First-principles data

TlScSnTe3 (space group P21/m) | r2SCAN+rVV10 | volume of the unit cell (Z = 2): 387.8 Å³
TaTi2N3 (space group Cm) | MACE-MPA-0 (machine-learned potential) | volume of the unit cell: 122.1 Å³ | number of formula units Z: 2
Mg₂Hg₃Zn₃Te₈ (space group P3m1) | PET-OMAD-S+D3(BJ) (machine-learned potential) | volume of the unit cell: 489.2 Å³ | number of formula units Z: 1
WC-type MoP | rVV10 | volume of the unit cell: 29.78 Å³ | number of formula units Z: 1
Pd₅Ge (space group Cmme) | MACE-MPA-0 (machine-learned potential) | volume of the unit cell: 364.8 Å³ | number of formula units Z: 4 | volume per atom: 15.20 Å³
rock-salt BaSe (space group Fm-3m) | DFT (PBE) | volume of the unit cell (Z = 4): 295.0 Å³
Mn₂Ga₂Sn₃Si₂ (space group I4/mmm) | DFT (PBEsol) | volume of the unit cell: 320.2 Å³ | number of atoms in the cell: 18
α-Al | EAM (force field) | volume of the unit cell: 66.43 Å³ | number of atoms in the cell: 4 | volume per atom: 16.61 Å³